Simulation summary

According to r2SCAN+rVV10, Br3Cl (Pmmn, orthorhombic) has a conventional cell volume of 235.8 Å³ and a number of atoms in the cell of 8.
At the MACE-MPA-0 (machine-learned potential) level, Fe2GaSi (P4/mmm, tetragonal) shows a conventional cell volume (Z = 1) of 44.71 Å³ and a volume per atom of 11.18 Å³.
At the r2SCAN+U level, Hg6Cr2O9 (P212121, orthorhombic) shows a conventional cell volume of 1218 Å³ and a number of atoms in the cell of 68.
According to LDA, Ti3SiC4 (P-43m) has a conventional cell volume of 95.74 Å³, a number of atoms in the cell of 8 and a volume per atom of 11.97 Å³.
According to LDA, CrFeGe2 (Fm-3m, cubic) has a conventional cell volume of 191.6 Å³ and a number of formula units Z of 4.
At the N12 level, MgCuInTe3 (Cm) shows a conventional cell volume of 372.0 Å³, a number of formula units Z of 2 and a volume per atom of 31.00 Å³.
According to PBEsol, Pb4S3Te (C2/c) has a conventional cell volume of 880.2 Å³ and a number of atoms in the cell of 32.
According to rev-vdW-DF2, TiPtS2Se2 (P-3m1, trigonal) has a conventional cell volume (Z = 1) of 123.1 Å³ and a volume per atom of 20.51 Å³.
At the SCAN level, NiSn (Pm-3m, cubic) shows a conventional cell volume (2 atoms) of 31.27 Å³.
According to optB86b-vdW, Ti2InC MAX phase has a conventional cell volume (Z = 2) of 119.0 Å³.
At the LDA level, CdSnO2 (P4mm, tetragonal) shows a conventional cell volume of 63.20 Å³ and a number of formula units Z of 1.
According to HISS+SOC, CaMg3Au4 (P4/mmm) has a conventional cell volume of 153.9 Å³, a number of formula units Z of 1 and a volume per atom of 19.24 Å³.
At the r2SCAN level, K3In2Br5 (I4/mmm, tetragonal) shows a conventional cell volume (20 atoms) of 723.4 Å³.
According to MACE-MPA-0 (machine-learned potential), CaSiSe3 (Pm-3m, cubic) has a conventional cell volume (5 atoms) of 119.5 Å³.
According to PET-MAD-S 1.6 (machine-learned potential), BeO (I4/m) has a conventional cell volume of 127.0 Å³, a number of formula units Z of 8 and a volume per atom of 7.939 Å³.
At the SevenNet-0 (machine-learned potential) level, LuVS4 (C2/c) shows a conventional cell volume of 466.4 Å³ and a number of formula units Z of 4.